Compound, Symmetry, Method, Mn-projected spin moment magnitude from a calculation with spin-orbit coupling [μB]
Ba2MnTe2F2, P-4m2, r2SCAN+rVV10, 4.30